First-principles data

Compound  Space group  Case  Functional  E_vac − E_VBM (HSE06) [eV]  HSE06 electron affinity of the most stable surface [eV]
KHg(NO3)Cl2  P63/mmc  (0001) surface  HSE06, with the vacuum from r²SCAN+rVV10  7.46  2.56